Crystal; Case; Theory; Remark; 3D migration barrier [eV]
BN; Al migration by the vacancy mechanism, zinc-blende, on B's site, paired with a vacancy of B, charge -3; r²SCAN; this method missed its lab check; 3.34